Calculated properties

formula; symmetry; case; method; volume per atom [Å^3/atom]
PrCu2Ga3 intermetallic; P6/mmm; -; r2SCAN; 16.9
LaNi2Ga2 intermetallic; Fddd; -; r2SCAN; 17.7
potassium magnesium antimonide (KMg4Sb3); R-3m; +3% isotropic strain within the (0001) plane; r2SCAN; 31.8
rubidium lithium cadmium selenide (RbLiCdSe2); I-4m2; -; PBEsol; 26.2